Calculated properties

MoPt2Si3 [Pmc21] was studied in the RPA on the bulk modulus (on r²SCAN's orbitals), where its bulk modulus by the RPA equals 210 GPa.